Calculated properties

[r2SCAN+rVV10] amorphous Al77Y12K11 oxide (remark: a learned potential made the glass): density = 3.179 g/cm³, Young's modulus = 119 GPa, mean coordination of the cations = 5.00, mean bond length = 2.063 Å, formation energy = -3.23 eV/atom
[r2SCAN+rVV10] CuHgAuSnTe3S in Cm: density = 7.20 g/cm³, energy above competing phases = 93 meV/atom, cohesive energy = 2.95 eV/atom
[DFT (r2SCAN)] LaRh2Bi2 in P21/m (remark: elastically unstable): density = 10.7 g/cm³
[DFT (r2SCAN)] YCu in Cmcm, No. 63: density = 5.88 g/cm³, energy above competing phases = 11 meV/atom, cohesive energy = 4.24 eV/atom, states at Fermi level = 0.83 per eV per atom
[DFT (r2SCAN)] SrCuTeF in P4/nmm, No. 129: density = 5.98 g/cm³
[r2SCAN+rVV10] C15H17ClN2O in P-1, No. 2: density = 1.42 g/cm³
[r2SCAN+rVV10] Ge2TeS6 in C2, No. 5: density = 3.20 g/cm³, energy above competing phases = 36 meV/atom, cohesive energy = 3.46 eV/atom
[rev-vdW-DF2] In2CaF4 in I4/mmm: density = 4.714 g/cm³, mean distance to the nearest neighbour = 2.400 Å, lattice constant a = 3.929 Å, lattice constant c = 15.77 Å, mean distance from the Ca site to its 8 nearest neighbours = 2.383 Å